Simulation summary

CaF5Mn (C2/c, No. 15) by r2SCAN+U+rVV10 -> cell volume V (Z = 4) 401.2 Å³
BaPbSn2O6 (Imm2) by DFT (PBEsol) -> cell volume V 277.4 Å³, number of atoms in the cell 20
GeSe (Pmma, No. 51) by rev-vdW-DF2 -> cell volume V (Z = 2) 117.9 Å³, volume per atom 29.48 Å³
Pb4SSb2 (I4/mmm, No. 139) by r2SCAN meta-GGA -> cell volume V 477.3 Å³, number of formula units Z 2
BeMg3S3Se (Cm, No. 8) by DFT (PBEsol) -> cell volume V 337.7 Å³, number of atoms in the cell 16, volume per atom 21.10 Å³
Ta2W (C2/m, No. 12) by DFT (PBEsol) -> cell volume V (Z = 4) 202.8 Å³
Cr2Si7Ti2Zn (C2/c, No. 15) by r2SCAN meta-GGA -> cell volume V (Z = 4) 631.7 Å³, volume per atom 13.16 Å³
F6SrW (P312, No. 149) by r2SCAN meta-GGA -> cell volume V 135.5 Å³, number of atoms in the cell 8
CN2Ti3 (Cmcm, No. 63) by DFT (PBEsol) -> cell volume V 227.4 Å³, number of atoms in the cell 24
CSi (P3m1, No. 156) by DFT-LDA -> cell volume V 101.8 Å³, number of formula units Z 5
As2H2O6Zr (P-3m1, No. 164) by r2SCAN+D4 -> cell volume V (Z = 1) 148.2 Å³, volume per atom 13.47 Å³
Ti4Co3Zn (Pmmm) by r2SCAN meta-GGA -> cell volume V (Z = 1) 110.6 Å³